Calculations on ordered GeSe0.25S0.75 (P-1, triclinic) with strained cells' levels (r2SCAN, without spin-orbit coupling) yield a valence-band deformation potential of 1.7 eV. With strained cells' levels (r2SCAN, without spin-orbit coupling), we obtain for SiSe (Cmc21) (temperature: 600, bands: hse06, carriers: holes, doping: 19) a valence-band deformation potential of 1.6 eV.